With r²SCAN with the coupling to phonons, we obtain for Cu3SbSe4 (I-42m, no. 121) a r2SCAN Sommerfeld coefficient of 5.44 mJ/(mol K²).